Formula; Space group; experiment; Method; Bulk over shear modulus; Longitudinal sound speed [km/s]; Transverse sound speed [km/s]; Mean sound speed [km/s]; Debye temperature [K]; Minimum lattice thermal conductivity [W/(m K)]
Cu2GeS3; #44; "Cu2GeS3 (Cc): Debye temperature = 254 K (300 K); Cu2GeS3 (high-temperature cubic, F-43m): longitudinal speed of sound = 5.66 km/s (polycrystal, ultrasonic)"; r2SCAN meta-GGA; 2.28; 5.38; 2.83; 3.16; 357; 0.88